Simulation summary

At the r²SCAN level, Cu2Al6O5(BO3)4 (Cm) shows an isochoric specific heat at 298 K of 0.720 J/(g K).
At the r²SCAN+U level, monoclinic CaLaBiFeO₆ (Pc) shows a states at the Fermi level per eV per atom of its element (O 2p) of 0.069.
According to SCAN+rVV10, monoclinic LaIn₂SbTe₆ (Pm) has an energy of formation of -0.57 eV per atom.
At the r²SCAN+rVV10 level, orthorhombic K₂CdI₂Br₂ (Ama2) shows an energy of formation of -1.43 eV per atom.